Calculated properties

tetragonal Ga₄Pt₃Ca₂Si in P4̄m2, tetragonal was studied in r2SCAN, where its reflectivity at 450 nm equals 54 %, its reflectivity at 550 nm equals 61 %, its reflectivity at 633 nm equals 60 % and its reflectivity at 650 nm equals 60 %. Within r2SCAN, orthorhombic Zn₄Mg₃Sr₂ in Cmce, orthorhombic is found to have a reflectivity at 450 nm of 63 %, a reflectivity at 550 nm of 71 %, a reflectivity at 633 nm of 76 % and a reflectivity at 650 nm of 76 %. monoclinic Ga₈Cu₃Ca₃ in C2/m, monoclinic was studied in r2SCAN, where its reflectivity at 450 nm equals 60 %, its reflectivity at 550 nm equals 64 %, its reflectivity at 633 nm equals 68 % and its reflectivity at 650 nm equals 69 %. monoclinic CuGeSiP₃ in Cm, monoclinic was studied in r2SCAN, where its reflectivity at 450 nm equals 44 %, its reflectivity at 550 nm equals 43 %, its reflectivity at 633 nm equals 40 % and its reflectivity at 650 nm equals 40 %. hexagonal AuNiNb in P6̄m2, hexagonal was studied in r2SCAN, where its reflectivity at 450 nm equals 68 %, its reflectivity at 550 nm equals 61 %, its reflectivity at 633 nm equals 58 % and its reflectivity at 650 nm equals 57 %. tetragonal Sn₆Rh₄Zr in I4̄2m, tetragonal was studied in r2SCAN, where its reflectivity at 450 nm equals 50 %, its reflectivity at 550 nm equals 50 %, its reflectivity at 633 nm equals 45 % and its reflectivity at 650 nm equals 45 %. Within r2SCAN, CaAu6Zn3 in P1 is found to have a reflectivity at 450 nm of 58 %, a reflectivity at 550 nm of 70 %, a reflectivity at 633 nm of 77 % and a reflectivity at 650 nm of 78 %. Within r2SCAN, Ti3Co2Ir in P4/mmm is found to have a reflectivity at 450 nm of 52 %, a reflectivity at 550 nm of 50 %, a reflectivity at 633 nm of 49 % and a reflectivity at 650 nm of 49 %.